Simulation summary

With r2SCAN with HSE06 band edges, we obtain for H at an interstitial site (H_i) in double perovskite TaScBa2O6 (Fm-3m) a charge-state transition level (1−/1+) referenced to the VBM of 4.11 eV and a charge-state transition level (1−/1+) under the CBM of 0.55 eV. With DFT-HSE06, we obtain for a Sr monovacancy (V_Sr) in strontium zinc palladium oxide Sr2ZnPdO5 (Cmc2_1) (site 4a at 0 0.1 0) a charge-state transition level (2−/0) referenced to the VBM of 0.95 eV and a charge-state transition level (2−/0) under the CBM of 0.97 eV. With r2SCAN with HSE06 band edges, we obtain for a substitutional Co impurity at the Ta site (Co_Ta) in aluminum tantalum oxide AlTaO4 (C2/m) a charge-state transition level (1+/2+) referenced to the VBM of 0.54 eV, a charge-state transition level (1+/2+) under the CBM of 5.21 eV, a charge-state transition level (0/1+) referenced to the VBM of 1.21 eV, a charge-state transition level (0/1+) under the CBM of 4.54 eV, a charge-state transition level (1−/0) referenced to the VBM of 1.66 eV and a charge-state transition level (1−/0) under the CBM of 4.08 eV. With DFT-HSE06, we obtain for H at an interstitial site (H_i) in hexagonal Al2BaO4 (P6_3) a charge-state transition level (1−/1+) referenced to the VBM of 3.83 eV and a charge-state transition level (1−/1+) under the CBM of 1.97 eV. Calculations on the F–La complex (F_O–La_Hf) in hafnium zirconium oxide HfZrO4 (Pc) (an ordered alloy) with PBE0 yield a charge-state transition level (0/1+) referenced to the VBM of 0.96 eV, a charge-state transition level (1−/0) referenced to the VBM of 5.66 eV and a charge-state transition level (2−/1−) referenced to the VBM of 5.67 eV. Calculations on a substitutional C impurity at the O site (C_O) in V2Te2O9 (P2_1/c) (site 4e at 0.19 0.64 0.95) with DFT-HSE06 yield a charge-state transition level (3+/4+) referenced to the VBM of 2.28 eV, a charge-state transition level (3+/4+) under the CBM of 0.96 eV, a charge-state transition level (0/1+) referenced to the VBM of 2.70 eV, a charge-state transition level (0/1+) under the CBM of 0.53 eV, a charge-state transition level (2−/0) referenced to the VBM of 2.81 eV and a charge-state transition level (2−/0) under the CBM of 0.42 eV. With PBE0, we obtain for Fe on Ga's site next to Zr on Ga's site in beta-Ga2O3 (C2/m) a charge-state transition level (0/1+) referenced to the VBM of 3.59 eV. Calculations on a substitutional Co impurity at the W site (Co_W) in lanthanum tungsten oxide La6WO12 (R-3) with DFT-HSE06 (remark: further charges may be stable) yield a charge-state transition level (1+/2+) referenced to the VBM of 0.62 eV, a charge-state transition level (1+/2+) under the CBM of 3.95 eV, a charge-state transition level (2−/1+) referenced to the VBM of 1.35 eV, a charge-state transition level (2−/1+) under the CBM of 3.22 eV, a charge-state transition level (3−/2−) referenced to the VBM of 1.45 eV and a charge-state transition level (3−/2−) under the CBM of 3.12 eV. With DD-RSH-CAM, we obtain for a Hg antisite on the Mg site (Hg_Mg) in magnesium mercury oxide MgHgO2 (R-3m) a charge-state transition level (1+/2+) referenced to the VBM of 0.87 eV, a charge-state transition level (1+/2+) under the CBM of 3.44 eV, a charge-state transition level (0/1+) referenced to the VBM of 1.36 eV and a charge-state transition level (0/1+) under the CBM of 2.94 eV. Calculations on S vacancy in Zn2SeS (R3m) with r2SCAN with HSE06 band edges (remark: further charges may be stable) yield a charge-state transition level (0/2+) referenced to the VBM of 1.29 eV, a charge-state transition level (0/2+) under the CBM of 1.33 eV, a charge-state transition level (2−/0) referenced to the VBM of 2.29 eV and a charge-state transition level (2−/0) under the CBM of 0.33 eV. With r2SCAN with HSE06 band edges, we obtain for a S monovacancy (V_S) in ScCuSrSe2S (Cmcm) (remark: further charges may be stable) a charge-state transition level (0/2+) referenced to the VBM of 0.63 eV and a charge-state transition level (0/2+) under the CBM of 0.98 eV. With r2SCAN with HSE06 band edges, we obtain for the Sr self-interstitial (Sr_i) in strontium tungsten oxide SrWO4 (P4/nbm) (remark: further charges may be stable) a charge-state transition level (1+/2+) referenced to the VBM of 3.63 eV and a charge-state transition level (1+/2+) under the CBM of 1.71 eV. With DFT-HSE06, we obtain for interstitial O in CaSc2O4 (Fd-3m) a charge-state transition level (0/1+) referenced to the VBM of 0.77 eV, a charge-state transition level (0/1+) under the CBM of 4.81 eV, a charge-state transition level (2−/0) referenced to the VBM of 2.94 eV and a charge-state transition level (2−/0) under the CBM of 2.63 eV. Calculations on a Ge monovacancy (V_Ge) in MgGeN2 (I-42d) with r2SCAN with HSE06 band edges yield a charge-state transition level (3+/4+) referenced to the VBM of 0.35 eV, a charge-state transition level (3+/4+) under the CBM of 3.60 eV, a charge-state transition level (2+/3+) referenced to the VBM of 0.77 eV, a charge-state transition level (2+/3+) under the CBM of 3.19 eV, a charge-state transition level (1+/2+) referenced to the VBM of 1.40 eV and a charge-state transition level (1+/2+) under the CBM of 2.56 eV. Calculations on Zn on Sb's site in Li3Zn2SbO6 (C2/m) with DFT-HSE06 yield a charge-state transition level (3−/2−) referenced to the VBM of 1.45 eV and a charge-state transition level (3−/2−) under the CBM of 3.09 eV. Calculations on interstitial H in CuSCN (P63mc) with DFT-HSE06 yield a charge-state transition level (0/1+) referenced to the VBM of 0.28 eV, a charge-state transition level (0/1+) under the CBM of 2.92 eV, a charge-state transition level (1−/0) referenced to the VBM of 1.11 eV and a charge-state transition level (1−/0) under the CBM of 2.09 eV.